Simulation summary

r²SCAN+D4 predicts that Cd$_{3}$O(OH)$_{4}$ in P$\bar{3}$m1 has a volume of the unit cell of 126.0 Å³, a number of atoms in the cell of 12 and a volume per atom of 10.50 Å³.
r²SCAN+rVV10 predicts that Zr$_{2}$SnO$_{2}$Se$_{4}$ in P$\bar{3}$m1 has a volume of the unit cell (Z = 1) of 188.5 Å³.
PET-OMat-S (machine-learned potential) predicts that Mn$_{2}$CoPt$_{2}$Pd$_{3}$ in Amm2 has a volume of the unit cell of 232.9 Å³ and a number of formula units Z of 2.
revTPSS predicts that C49 ZrSi$_{2}$ has a volume of the unit cell of 196.6 Å³ and a number of formula units Z of 4.
r2SCAN meta-GGA gives BeZnS$_{2}$ in Pmc2$_{1}$ a volume of the unit cell (Z = 2) of 135.1 Å³.
r²SCAN+rVV10 gives C$_{16}$H$_{22}$O$_{10}$Pb$_{2}$ in P$\bar{1}$ a volume of the unit cell (Z = 1) of 483.0 Å³.
MACE-MPA-0 (machine-learned potential) predicts that RhNiTi2 in P4/mmm has a volume of the unit cell of 57.23 Å³, a number of formula units Z of 1 and a volume per atom of 14.31 Å³.
DFT (PBE) gives Zr2Co2In in P4/mbm a volume of the unit cell (Z = 2) of 171.0 Å³.
PET-OMAD-S (machine-learned potential) predicts that Pb$_{2}$ZnSnTe$_{4}$ in R3m has a volume of the unit cell (hexagonal axes, 24 atoms) of 716.3 Å³ and a volume per atom of 29.85 Å³.
PET-OMat-S (machine-learned potential) predicts that CoCu$_{3}$Ni$_{3}$ in Imm2 has a volume of the unit cell of 156.5 Å³ and a number of atoms in the cell of 14.
DFT (PBE) gives SiSn in P6$_{3}$mc a volume of the unit cell of 112.3 Å³ and a number of formula units Z of 2.
DFT (PBEsol) predicts that Pb$_{3}$C$_{2}$Ge in P3m1 has a volume of the unit cell of 263.6 Å³ and a number of formula units Z of 2.